DFT results

According to DFT-r2SCAN, KY(CN2)2 (space group Pbcn) has a 2p-projected electron count per N site in the occupied bands of 4.0 and a nitrogen 2p band centre (filled states only, valence band top at zero) of -2.73 eV.

According to DFT-r2SCAN, Bi$_{2}$NiFeTi$_{2}$ (space group I-42d) has a 6s-projected electron count per Bi site in the occupied bands of 1.6, a bismuth 6s band centre (filled states only, valence band top at zero) of -11.98 eV, a 6p-projected electron count per Bi site in the occupied bands of 3.8 and a bismuth 6p band centre (filled states only, valence band top at zero) of -3.87 eV.